crystal  space group  case  functional  result  measured
Ga3PdMg3  C2/m, monoclinic  -  DFT-r2SCAN  energy above the convex hull 11 meV/atom; cohesive energy 2.88 eV atom⁻¹; density of states at the Fermi level 0.25 per eV per atom; bare Sommerfeld coefficient 4.06 mJ/(mol K²); D_calc 5.14 g/cc  -
Ir2Ni3  R-3m, rhombohedral  -  DFT-r2SCAN  energy above the convex hull 58 meV/atom; cohesive energy 5.60 eV atom⁻¹; density of states at the Fermi level 1.04 per eV per atom; bare Sommerfeld coefficient 12.20 mJ/(mol K²); D_calc 14.98 g/cc; formation energy with SOC 0.030 eV atom⁻¹  -
ZnHf3O  Cmcm, orthorhombic  -  r2SCAN, harmonic, at constant volume  harmonic heat capacity CV at 298 K (r2SCAN) 114.5 J/(mol K)  -
PrBC  P212121, orthorhombic  -  DFT-r2SCAN  energy above the convex hull 0.0 meV/atom; density of states at the Fermi level 0.25 per eV per atom; bare Sommerfeld coefficient 1.77 mJ/(mol K²); D_calc 6.00 g/cc  -
Al6Ru5  Immm, orthorhombic  -  DFT-r2SCAN  energy above the convex hull 108 meV/atom; cohesive energy 5.45 eV atom⁻¹; density of states at the Fermi level 0.62 per eV per atom; bare Sommerfeld coefficient 16.1 mJ/(mol K²); D_calc 7.07 g/cc  -
BiSb3  R-3m, rhombohedral  -  r2SCAN+rVV10  energy above the convex hull 7 meV/atom; cohesive energy 2.73 eV atom⁻¹; density of states at the Fermi level 0.08 per eV per atom; bare Sommerfeld coefficient 0.72 mJ/(mol K²); D_calc 7.40 g/cc; formation energy with SOC 0.017 eV atom⁻¹  -
Al4Ga5Ag  C2/m, monoclinic  -  DFT-r2SCAN  energy above the convex hull 120 meV/atom; cohesive energy 3.03 eV atom⁻¹; density of states at the Fermi level 0.33 per eV per atom; bare Sommerfeld coefficient 7.8 mJ/(mol K²); D_calc 5.15 g/cc  -
ScFeAg2O4  P-3m1, trigonal  -  r2SCAN+U  Cv(50 K) 36.8 J/(mol K); Cv(100 K) 75.2 J/(mol K); Cv(200 K) 132.0 J/(mol K); Cv(298 K) 161.6 J/(mol K); Cv(600 K) 188.0 J/(mol K); Cv(1000 K) 195.2 J/(mol K)  -
YMg2Au8  C2/m  -  DFT-r2SCAN  energy above the convex hull 29 meV/atom; cohesive energy 3.70 eV atom⁻¹; density of states at the Fermi level 0.26 per eV per atom; bare Sommerfeld coefficient 6.6 mJ/(mol K²); D_calc 14.17 g/cc; formation energy with SOC -0.531 eV atom⁻¹  -
InZnNi2  Fm-3m, cubic  -  DFT-r2SCAN  energy above the convex hull 82 meV/atom; cohesive energy 3.45 eV atom⁻¹; density of states at the Fermi level 0.51 per eV per atom; bare Sommerfeld coefficient 4.80 mJ/(mol K²); D_calc 9.24 g/cc  -
Th4PdPt3  Pmm2  -  DFT-r2SCAN  energy above the convex hull 0.0 meV/atom; cohesive energy 6.79 eV atom⁻¹; density of states at the Fermi level 0.61 per eV per atom; bare Sommerfeld coefficient 11.44 mJ/(mol K²); D_calc 13.63 g/cc; formation energy with SOC -1.183 eV atom⁻¹  -
NiCoMn2Ba2P4  C222, orthorhombic  -  PBEsol+DMFT  electronic specific-heat coefficient γ 12.01 mJ/(mol K²)  -
SnPdCa4  C2/c, monoclinic  -  DFT-r2SCAN  energy above the convex hull 78 meV/atom; cohesive energy 3.19 eV atom⁻¹; density of states at the Fermi level 0.51 per eV per atom; bare Sommerfeld coefficient 7.20 mJ/(mol K²); D_calc 3.46 g/cc; formation energy with SOC -0.575 eV atom⁻¹  -
La5Ag2C2  Pbam  -  DFT-r2SCAN  energy above the convex hull 0.0 meV/atom; cohesive energy 4.77 eV atom⁻¹; density of states at the Fermi level 0.77 per eV per atom; bare Sommerfeld coefficient 16.29 mJ/(mol K²); D_calc 6.32 g/cc  -
AlTa  P63/mmc, hexagonal  -  DFT-PBEsol  min. optical phonon freq. at Γ (imag. as negative) 77.10 cm-1; direction-averaged CLTE at room temperature 6.695 ×10⁻⁶ K⁻¹; in-plane (⊥ c) coefficient of linear thermal expansion at room temperature 6.986 ×10⁻⁶ K⁻¹; CTE ∥ c at room temperature 6.113 ×10⁻⁶ K⁻¹; average Grüneisen parameter at room temperature 1.448; heat capacity Cp at room temperature 46.86 J/(mol K)  AlTa (phase not stated): linear thermal expansion coefficient = 11.43 10⁻⁶/K
Cu2Pd7Ca3  R-3m, rhombohedral  -  DFT-r2SCAN  energy above the convex hull 10 meV/atom; cohesive energy 4.12 eV atom⁻¹; density of states at the Fermi level 0.36 per eV per atom; bare Sommerfeld coefficient 10.3 mJ/(mol K²); D_calc 7.72 g/cc  -
Al3Co6MoHf2  P4/mmm, tetragonal  +2.4% biaxial strain in the (001) plane  PBEsol+DMFT  electronic specific-heat coefficient γ 55.93 mJ/(mol K²)  -
ZnCdMg14O16  Pmmm, orthorhombic  -  DFT-r2SCAN  Cv(50 K) 29 J/(mol K); Cv(100 K) 163 J/(mol K); Cv(200 K) 458 J/(mol K); Cv(298 K) 608 J/(mol K); Cv(600 K) 742 J/(mol K); Cv(1000 K) 778 J/(mol K)  -
Co3Ge2  P-6m2  -  DFT-r2SCAN  energy above the convex hull 104 meV/atom; cohesive energy 4.37 eV atom⁻¹; density of states at the Fermi level 0.89 per eV per atom; bare Sommerfeld coefficient 10.50 mJ/(mol K²); D_calc 8.34 g/cc  -
AuNa2KO2  Pnnm, orthorhombic  -  DFT-r2SCAN  Cv(50 K) 40.8 J/(mol K); Cv(100 K) 81.0 J/(mol K); Cv(200 K) 118.2 J/(mol K); Cv(298 K) 132.0 J/(mol K); Cv(600 K) 144.6 J/(mol K); Cv(1000 K) 147.6 J/(mol K)  -
Ni3Cu  P4/mmm  (110) surface, 3.5 Å film  PBEsol+DMFT  electronic specific-heat coefficient γ 157.24 mJ/(mol K²)  -
Al2Co2RhRuTi2  P-4m2, tetragonal  -  PBEsol+DMFT  electronic specific-heat coefficient γ 12.008 mJ/(mol K²)  -
Sr3LaZn4  P4/mmm  -  DFT-r2SCAN  energy above the convex hull 42 meV/atom; cohesive energy 2.11 eV atom⁻¹; density of states at the Fermi level 0.62 per eV per atom; bare Sommerfeld coefficient 11.68 mJ/(mol K²); D_calc 4.83 g/cc  -
CrMnFe2  F-43m  -  DFT-r2SCAN  energy above the convex hull 77 meV/atom; cohesive energy 3.93 eV atom⁻¹; density of states at the Fermi level 0.38 per eV per atom; bare Sommerfeld coefficient 3.52 mJ/(mol K²); D_calc 7.33 g/cc  -